DFT results

crystal & symmetry & case & method & remark & result \\
\hline
SnIn2FeO6 & P1 & - & r2SCAN+U & - & Neel temperature 2.6 K; mean field temperature 4.4 K; Curie Weiss temperature -4.9 K; magnon bandwidth 0.63 meV; fastest magnon speed 0.44 km/s; slowest magnon speed 0.07 km/s \\
Mg5PdAu6 & Immm & - & r2SCAN meta-GGA & - & field gradient Vzz (Pd) 1.15 ×10²¹ V/m²; field gradient's asymmetry (Pd) 0.66; quadrupole coupling size (Pd) 18.3 MHz; highest NQR line (Pd) 5.12 MHz \\
Mn2Gd2O7 & C2/m & uniaxial strain ∥ [100]: -2.4% & HSE06 hybrid DFT & - & theoretical band gap 0.0 eV \\
ZnLuCsTeSe2 & Cmcm & - & r2SCAN+rVV10 & - & field gradient Vzz (Cs) -4.42 ×10²¹ V/m²; field gradient's asymmetry (Cs) 0.93; quadrupole coupling size (Cs) 0.366 MHz; highest NQR line (Cs) 0.071 MHz; field gradient Vzz (Lu) 11.9 ×10²¹ V/m²; field gradient's asymmetry (Lu) 0.32 \\
ScMg5Pt6 & Cmmm & - & r2SCAN meta-GGA & - & mean Bader charge (Sc) 1.68 e; mean Bader charge (Mg) 1.62 e; mean Bader charge (Pt) -1.63 e \\
Cs2ZnZr2F12·6H2O & P2_1/c & - & HSE06 hybrid DFT & - & theoretical band gap 7.7 eV \\
Ga4InAlCu2La2 & Pmm2 & under biaxial strain of -0.75% in the (100) plane & WC+SOC & - & density of states within about 0.2 eV of the Fermi level 0.290 states/eV per atom \\
TeO2 on SnSe2 & - & - & r2SCAN+rVV10 & - & binding energy 13.6 meV/Å²; spacing 3.15 Å; interface dipole -0.0500 eV \\
InLaBa2S5 & Cmc2_1 & - & r2SCAN meta-GGA & - & powder d 6.38 pm/V; largest d with pump and harmonic polarised alike 11.2 pm/V; Miller ratio 0.073 pm/V \\
scheelite-type barium tungsten oxide & - & strained +1.2% in shear between [110] and [001] & r2SCAN meta-GGA & - & theoretical smallest direct gap 5.288 eV \\
SrSnGeO5 & C2/c & (100) surface, ending in O over O and SrSnGeO & r2SCAN meta-GGA & - & filled surface states above valence top 0.47 eV; empty surface states below conduction bottom 0.19 eV; tensile surface stress averaged over directions 2.0 N/m \\
strontium monofluorophosphate (SrPO3F) & P2_1/c & - & r2SCAN meta-GGA & - & energy above hull 0.0 meV/atom; cohesive energy 5.54 eV/atom; density 3.77 g/cm³ \\
Cd(0001) on N-ended TaN(0001) (tungsten carbide structure) & - & - & r2SCAN+rVV10 & - & work of separation 1.48 J/m²; work of adhesion (at most twice the metal's surface energy) 0.919 J/m²; contact angle 0 degrees; spacing 2.11 Å \\
C12H8CuMo3N4O11 & P-1 & - & r2SCAN+rVV10 & - & volume 11 Å³/atom \\
Gd2Ti4O11 & C2/c & (10-1) surface, ending in O over O and Gd & r2SCAN meta-GGA & - & filled surface states above valence top 0.11 eV; tensile surface stress averaged over directions -0.2 N/m \\
Pm-3m ScAl3(110) on I4/mcm BaTe2(112) & - & - & r2SCAN+rVV10 with HSE06 band edges & this method failed a lab check: a barrier's change between two metals on one substrate & electron barrier 0.461 eV; hole barrier 0.618 eV \\
Ac2PrCs3Te6 & C2/m & - & r2SCAN+rVV10 & - & energy of formation -1.7 eV/atom \\
Sc5Cu9Se12 & Pm & - & HSE06 hybrid DFT & - & theoretical least direct gap 1.14 eV \\
scheelite-structured BaWO4 (101) covered by Ni (001) & - & - & r2SCAN+rVV10 & this method failed a lab check: a work of adhesion's change between two substrates & work of separation 0.79 J/m²; work of adhesion (at most twice the metal's surface energy) 0.79 J/m²; contact angle 137 degrees \\
Ni(PF6)2 & P-1 & - & r2SCAN+U+rVV10 & - & magnetisation 0.14 T \\
W2Mg4O9 & C2/c & - & r2SCAN+U & - & rms displacement along one axis at 0 K (Mg) 0.050 Å; rms displacement along one axis at 0 K (W) 0.027 Å; rms displacement along one axis at 0 K (O) 0.053 Å \\
AuNiZr & I4mm & - & r2SCAN meta-GGA & - & absorption of a small sphere in water (400 to 700 nm) 8.1 μm²/μm³; absorption of a small sphere in water (700 to 1350 nm) 5.2 μm²/μm³ \\
(001)-oriented Mo2FeS4 surface & C2/c & outermost layer half a plane of Fe, subsurface S, from the bulk band edges & r2SCAN meta-GGA & - & surface electron affinity 3.5 eV \\
Bi2Ag5O6 & P-31m & substitutional Cu impurity at the Ag site (Cu_Ag) (3-fold site), 1/15 substitution & r2SCAN meta-GGA & - & density of states within about 0.4 eV of the Fermi level 0.258 states/eV per atom; spin polarisation near the Fermi level -26.79 %; net spin moment of the cell 2.825 μB; largest spin moment on one atom 0.468 μB \\